Computed values

## Hg2SnF6 (mercury tin fluoride) (C2/m, #12)
r2SCAN meta-GGA results
cell volume: 312.3 Å³
number of atoms in the cell: 18

## In3AlAs3Sb (Pmm2, #25)
PET-OMat-S (machine-learned potential) results
cell volume: 237.4 Å³
number of atoms in the cell: 8

## cubic MgZrF6
PET-MAD-S 1.6 (machine-learned potential) results
cell volume: 508.8 Å³
number of formula units Z: 4
volume per atom: 15.90 Å³

## AlSiSe3 (P-31m, #162)
r2SCAN meta-GGA results
cell volume (Z = 2): 239.4 Å³